PdClF [Pmn21], start: r²SCAN by G0W0@r2SCAN → exchange splitting of the conduction band minimum from G0W0 on top of r2SCAN 0.00 eV, VBM spin splitting from G0W0 with an r2SCAN starting point 0.00 eV
iron vanadium oxide Fe3VO6 [R3], start: r²SCAN by G0W0@r2SCAN → exchange splitting of the conduction band minimum from G0W0 on top of r2SCAN 0.42 eV, VBM spin splitting from G0W0 with an r2SCAN starting point 1.60 eV
manganese iron oxide MnFeO2 [C2/m], start: r²SCAN by G0W0@r2SCAN → exchange splitting of the conduction band minimum from G0W0 on top of r2SCAN 0.00 eV, VBM spin splitting from G0W0 with an r2SCAN starting point 0.00 eV